{"compound": "a-Ga₀.₆₆In₀.₃₄O₁.₅", "method": "r2SCAN+rVV10", "remark": "a learned potential made the glass", "harmonic specific heat at 500 K [J/(g K)]": 0.510, "harmonic specific heat at 600 K [J/(g K)]": 0.527}
{"compound": "amorphous Ge26Se40Te34", "method": "r2SCAN+rVV10", "remark": "a learned potential made the glass", "harmonic specific heat at 500 K [J/(g K)]": 0.261, "harmonic specific heat at 600 K [J/(g K)]": 0.262}
{"compound": "a-Zr₀.₇₅Ba₀.₂₅O₁.₇₅", "method": "r2SCAN+rVV10", "remark": "a learned potential made the glass", "harmonic specific heat at 100 K [J/(g K)]": 0.181, "harmonic specific heat at 150 K [J/(g K)]": 0.267, "harmonic specific heat at 200 K [J/(g K)]": 0.333, "harmonic specific heat at 250 K [J/(g K)]": 0.379, "harmonic specific heat at 300 K [J/(g K)]": 0.413, "harmonic specific heat at 400 K [J/(g K)]": 0.454}
{"compound": "a-Hf₀.₆₄Zr₀.₂₄Mg₀.₁₂O₁.₈₈", "method": "r2SCAN+rVV10", "remark": "a learned potential made the glass", "harmonic specific heat at 100 K [J/(g K)]": 0.130, "harmonic specific heat at 150 K [J/(g K)]": 0.198, "harmonic specific heat at 200 K [J/(g K)]": 0.252, "harmonic specific heat at 250 K [J/(g K)]": 0.292, "harmonic specific heat at 300 K [J/(g K)]": 0.321, "harmonic specific heat at 400 K [J/(g K)]": 0.359}
{"compound": "a-Ga₂₀Ge₁₆S₅₀Se₁₄", "method": "r2SCAN+rVV10", "remark": "a learned potential made the glass", "harmonic specific heat at 100 K [J/(g K)]": 0.257, "harmonic specific heat at 150 K [J/(g K)]": 0.334, "harmonic specific heat at 200 K [J/(g K)]": 0.381, "harmonic specific heat at 250 K [J/(g K)]": 0.409, "harmonic specific heat at 300 K [J/(g K)]": 0.426, "harmonic specific heat at 400 K [J/(g K)]": 0.445}
{"compound": "a-Si₀.₆₅Al₀.₂₁Zr₀.₁₄OxNy (N/(N+O) = 0.51)", "method": "r2SCAN+rVV10", "remark": "a learned potential made the glass", "harmonic specific heat at 100 K [J/(g K)]": 0.188, "harmonic specific heat at 150 K [J/(g K)]": 0.326, "harmonic specific heat at 200 K [J/(g K)]": 0.447, "harmonic specific heat at 250 K [J/(g K)]": 0.551, "harmonic specific heat at 300 K [J/(g K)]": 0.636, "harmonic specific heat at 400 K [J/(g K)]": 0.762}
{"compound": "a-Hf₀.₆Y₀.₃Al₀.₁OxNy (N/(N+O) = 0.5)", "method": "r2SCAN+rVV10", "remark": "a learned potential made the glass", "harmonic specific heat at 100 K [J/(g K)]": 0.127, "harmonic specific heat at 150 K [J/(g K)]": 0.185, "harmonic specific heat at 200 K [J/(g K)]": 0.232, "harmonic specific heat at 250 K [J/(g K)]": 0.267, "harmonic specific heat at 300 K [J/(g K)]": 0.292, "harmonic specific heat at 400 K [J/(g K)]": 0.325}
{"compound": "a-Ta₀.₅Bi₀.₄₅Ge₀.₀₅O₂.₀₂₅", "method": "r2SCAN+rVV10", "remark": "a learned potential made the glass", "harmonic specific heat at 100 K [J/(g K)]": 0.131, "harmonic specific heat at 150 K [J/(g K)]": 0.180, "harmonic specific heat at 200 K [J/(g K)]": 0.217, "harmonic specific heat at 250 K [J/(g K)]": 0.245, "harmonic specific heat at 300 K [J/(g K)]": 0.266, "harmonic specific heat at 400 K [J/(g K)]": 0.292}
{"compound": "a-Ge₁₇Sb₁₈Te₆₅", "method": "r2SCAN+rVV10", "remark": "a learned potential made the glass", "harmonic specific heat at 100 K [J/(g K)]": 0.176, "harmonic specific heat at 150 K [J/(g K)]": 0.194, "harmonic specific heat at 200 K [J/(g K)]": 0.202, "harmonic specific heat at 250 K [J/(g K)]": 0.205, "harmonic specific heat at 300 K [J/(g K)]": 0.208, "harmonic specific heat at 400 K [J/(g K)]": 0.210}
{"compound": "a-Si₀.₈₁Zr₀.₁B₀.₀₉OxNy (N/(N+O) = 0.16)", "method": "r2SCAN+rVV10", "remark": "a learned potential made the glass", "harmonic specific heat at 500 K [J/(g K)]": 0.896, "harmonic specific heat at 600 K [J/(g K)]": 0.956}
{"compound": "Ni₁₈Ta₇₁Ti₁₁ amorphous alloy", "method": "r2SCAN", "remark": "a learned potential made the glass", "harmonic specific heat at 500 K [J/(g K)]": 0.170, "harmonic specific heat at 600 K [J/(g K)]": 0.171}
{"compound": "a-As₂₆Ge₂₁Se₁₀Te₄₃", "method": "r2SCAN+rVV10", "remark": "a learned potential made the glass", "harmonic specific heat at 500 K [J/(g K)]": 0.252, "harmonic specific heat at 600 K [J/(g K)]": 0.253}
{"compound": "amorphous Si60Zn40 oxide", "method": "r2SCAN+rVV10", "remark": "a learned potential made the glass", "harmonic specific heat at 500 K [J/(g K)]": 0.777, "harmonic specific heat at 600 K [J/(g K)]": 0.819}
{"compound": "a-Si₀.₅₈La₀.₁₆Ti₀.₁₅B₀.₁₁O₁.₈₆₅", "method": "r2SCAN+rVV10", "remark": "a learned potential made the glass", "harmonic specific heat at 100 K [J/(g K)]": 0.236, "harmonic specific heat at 150 K [J/(g K)]": 0.354, "harmonic specific heat at 200 K [J/(g K)]": 0.449, "harmonic specific heat at 250 K [J/(g K)]": 0.528, "harmonic specific heat at 300 K [J/(g K)]": 0.593, "harmonic specific heat at 400 K [J/(g K)]": 0.690}
{"compound": "amorphous Si55La30Ti10B5 oxide", "method": "r2SCAN+rVV10", "remark": "a learned potential made the glass", "harmonic specific heat at 500 K [J/(g K)]": 0.638, "harmonic specific heat at 600 K [J/(g K)]": 0.671}
{"compound": "amorphous Co49B26Fe25", "method": "r2SCAN", "remark": "a learned potential made the glass", "harmonic specific heat at 100 K [J/(g K)]": 0.223, "harmonic specific heat at 150 K [J/(g K)]": 0.326, "harmonic specific heat at 200 K [J/(g K)]": 0.391, "harmonic specific heat at 250 K [J/(g K)]": 0.433, "harmonic specific heat at 300 K [J/(g K)]": 0.461, "harmonic specific heat at 400 K [J/(g K)]": 0.494}